Calculated properties

We ran r2SCAN on hexagonal close-packed Ti and found that its cell volume is 34.60 Å³, its number of atoms in the cell is 2 and its volume per atom is 17.30 Å³.
We ran PET-OMat-S (machine-learned potential) on cubic perovskite CsCaF3 in Pm-3m and found that its cell volume is 96.19 Å³ and its number of atoms in the cell is 5.
When Bi1 Ca1 K1 O6 Zr1 in F-43m is calculated with SevenNet-l3i5 (machine-learned potential), the cell volume is 590.7 Å³ and the number of formula units Z is 4.
We ran r2SCAN on La2CuAu2 in C2/m and found that its cell volume (Z = 4) is 494.2 Å³.
We ran PBEsol on Co1 Fe1 Si2 Sr1 in F222 and found that its cell volume (Z = 4) is 321.3 Å³.
We ran rev-vdW-DF2 on B1 Sb1 in P3m1 and found that its cell volume (Z = 2) is 73.08 Å³.
When Hf2 S1 Se7 Zr2 in P3m1 is calculated with rev-vdW-DF2, the cell volume is 295.5 Å³ and the number of formula units Z is 1.
When Mg1 Nb1 Sb1 in P4/nmm is calculated with PET-OMAD-S (machine-learned potential), the cell volume (6 atoms) is 125.1 Å³.
We ran r2SCAN+D3(BJ) on S1 Se3 Sn1 Zr1 in Cm and found that its cell volume (Z = 2) is 302.7 Å³ and its volume per atom is 25.22 Å³.
We ran r2SCAN+U on Co1 O4 Sc2 in Fd-3m and found that its cell volume is 669.2 Å³ and its number of atoms in the cell is 56.
We ran r2SCAN on Nb2Ni3Ge in P63/mmc and found that its cell volume is 159.7 Å³ and its number of atoms in the cell is 12.
When Al1 In1 P2 in P-4m2 is calculated with PET-OMat-S (machine-learned potential), the cell volume is 93.73 Å³ and the number of formula units Z is 1.
We ran PET-OMAD-S (machine-learned potential) on C1 N2 Nb1 Ti2 in Imm2 and found that its cell volume (Z = 2) is 119.2 Å³ and its volume per atom is 9.931 Å³.
When Cs1 Na1 S1 in P-6m2 is calculated with PBEsol, the cell volume (3 atoms) is 94.29 Å³ and the volume per atom is 31.43 Å³.
We ran LDA on Ir1 Mo1 Ru5 W1 in Amm2 and found that its cell volume is 219.3 Å³, its number of atoms in the cell is 16 and its volume per atom is 13.70 Å³.
When Cr1 O3 V1 in R32 is calculated with PET-OMat-S (machine-learned potential) (remark: not the ground state), the cell volume (hexagonal axes, Z = 6) is 316.3 Å³.
We ran vdW-DF3-opt1 on Be1 Se1 Te3 Zn3 in Cm and found that its cell volume is 403.6 Å³, its number of atoms in the cell is 16 and its volume per atom is 25.22 Å³.
We ran SevenNet-l3i5 (machine-learned potential) on Cs2RuI6 in Fm-3m and found that its cell volume is 1621 Å³ and its number of formula units Z is 4.
We ran PBEsol on Hf1 N2 Zr1 in P-6m2 and found that its cell volume (4 atoms) is 46.35 Å³.
We ran PBE+D3(BJ) on Pt2 S1 Se7 Ti2 in P3m1 and found that its cell volume is 245.0 Å³ and its number of atoms in the cell is 12.
We ran PBEsol on SnAu2InBi in P3m1 and found that its cell volume is 273.9 Å³ and its number of formula units Z is 2.
We ran r2SCAN+rVV10 on Ga1 Li1 Se4 Zn2 in I-4 and found that its cell volume (16 atoms) is 360.6 Å³.
When Bi1 Nb1 Sb2 Te6 in P1 is calculated with r2SCAN+rVV10, the cell volume is 2552 Å³ and the number of formula units Z is 8.
When Cr1 F6 Pb1 in R-3 is calculated with PBEsol (remark: doubtful), the cell volume (hexagonal axes, Z = 3) is 368.1 Å³.